Calculated properties

With PBEsol+DMFT, we obtain for CoB (space group Cmcm, #63) a coefficient of the T-linear term in the electronic heat capacity of 1.958 mJ/(mol K²). Experiment gives CoB (Pnma) a Sommerfeld coefficient of 0.66 mJ/(mol K²).